Simulation summary

According to hybrid DFT (HSE06), cobalt(II) pyrovanadate [Fdd2] has a mean altermagnetic splitting in HSE06 of 0.058 eV.